Calculated properties

When ZrAgGa (space group Amm2) is calculated with HSE, the density of states within about 0.4 eV of the Fermi energy is 0.484 states/eV per atom and the highest zone-center phonon frequency of the computed cell is 217.8 1/cm.
When Sc3Fe8Zn (space group R3m) is calculated with r2SCAN + spin-orbit coupling, the anisotropy constant K is -0.050 MJ/m³, the magnetic anisotropy ΔE is -0.0067 meV per magnetic atom and the μ₀M_spin is 1.09 T.